At the HSE06 + SOC level, electrons in CaHI in P4/nmm, #129 shows a Seebeck coefficient at 900 K and a carrier concentration of 1e+18 cm⁻³ of -608 μV/K, a Seebeck coefficient at 900 K and a carrier concentration of 1e+19 cm⁻³ of -410 μV/K, a Seebeck coefficient at 900 K and a carrier concentration of 1e+20 cm⁻³ of -221 μV/K and a Seebeck coefficient at 900 K and a carrier concentration of 1e+21 cm⁻³ of -92 μV/K.